First-principles data

Formula	Space group	Case	Functional	Remark	Result
magnesium aluminum hafnium oxide MgAl2HfO6	R3, no. 146	-	PBEsol	-	atomic volume 10 Å3/atom
carbon ditelluride	Cmce, no. 64	external pressure of 2 GPa	mTASK	-	D(E) averaged from about 0.2 eV below to about 0.2 eV above EF 0.029 states/eV per atom
CuCoPd2As2	P-4m2	-	HSE06	-	heat of formation -0.3 eV per atom
intermetallic Pt2IrZn	Cmmm, no. 65	-	PET-OMat-S (machine-learned potential)	-	frequency of the lowest Γ-point optical mode (negative values denote imaginary frequencies) 51.18 cm⁻¹
intermetallic TiMnPtTl	F-43m, no. 216	-	PBEsol	doubtful	D(E) averaged from about 0.2 eV below to about 0.2 eV above EF 1.160 states/eV per atom; ⟨vF⟩ 2.401 10⁵ m/s; spin polarization P close to the Fermi level -50.28 %; maximum local spin moment 2.907 μB
strontium silicide Sr2Si3	Cmcm, no. 63	+2.4% biaxial strain parallel to (001), zero out-of-plane strain	r2SCAN	-	average nearest-neighbor distance ⟨dNN⟩ 2.780 angstrom; shortest bond length from Si to its first coordination sphere 2.373 angstrom; longest Si–neighbour distance in the first coordination sphere 2.445 angstrom
Y4SiSe2	Cmcm, no. 63	-	r2SCAN+rVV10	-	magnetic moment 0.0 μB per atom
Sn3Pb3C4Ge2	Pmm2, no. 25	-	PBEsol	-	a-axis length 3.824 angstrom; b 3.900 angstrom; cell parameter along the c axis 16.89 angstrom; density ρ 7.721 g/cm^3; average nearest-neighbor distance ⟨dNN⟩ 2.345 angstrom